Calculated properties

r2SCAN+rVV10, harmonic run on ThRhSb in F-43m finished: maximum phonon wavenumber at the r2SCAN level = 168 cm⁻¹, largest imaginary phonon frequency (r2SCAN, given as negative, 0 if none) = 0 cm⁻¹, lowest zone-centre optical mode frequency calculated with r2SCAN (negative if imaginary) = 121 cm⁻¹, average vibrational frequency of Sb (r2SCAN) = 129 cm⁻¹, 1D u_rms(Sb) at 298 K (r2SCAN+rVV10) = 0.074 Å